Computed values

formula; symmetry; method; result
Au2AgCu2Sn; P-4m2, No. 115; PET-OMat-S (machine-learned potential); cell volume (6 atoms) 118.4 Å³
ScIn2AlN4; Cmmm, No. 65; MACE-MPA-0 (machine-learned potential); "conventional cell volume 184.3 Å³; number of formula units Z 2"
Ra2As6O11; P1; r²SCAN; "unit-cell volume 334.2 Å³; number of formula units Z 1"
AlB7N8; P3m1; PBEsol; "cell volume 102.8 Å³; number of atoms in the cell 16; volume per atom 6.423 Å³"
zircon-type holmium orthovanadate; -; PBEsol; "unit cell volume 313.6 Å³; number of formula units Z 4"
NiPd2Cu2Au; P4/mmm, No. 123; r²SCAN; volume of the unit cell (6 atoms) 81.42 Å³
VNiGe; Pnma, No. 62; PBEsol; "unit-cell volume 151.5 Å³; number of formula units Z 4; volume per atom 12.63 Å³"
ZnGeMoO6; Pbcn, No. 60; HSE06; "cell volume 370.8 Å³; number of formula units Z 4"
Sn (tin); P63/mmc, No. 194; r²SCAN; volume of the conventional unit cell (8 atoms) 282.7 Å³
MgZn4Se3Te2; R3m; PBEsol; "volume of the conventional unit cell (hexagonal axes) 761.3 Å³; number of atoms in the cell 30"
Rb2CrBr6; Fm-3m, No. 225; r2SCAN+U+rVV10; "cell volume 1090 Å³; number of formula units Z 4"
Zn3Ga; P63/mmc, No. 194; PBEsol; "cell volume V 121.0 Å³; number of formula units Z 2"
Zr4AsO2S; P-6m2, No. 187; MACE-MPA-0 (machine-learned potential); "volume of the conventional unit cell 129.1 Å³; number of formula units Z 1"
GdCuIn; P-62m, No. 189; r²SCAN; "volume of the unit cell (Z = 3) 192.0 Å³; volume per atom 21.33 Å³"
Ca2Ag3Al2; C2/m, No. 12; r²SCAN; "unit cell volume 308.4 Å³; number of formula units Z 2"
Si2GeO6; C2; r²SCAN; cell volume (18 atoms) 232.4 Å³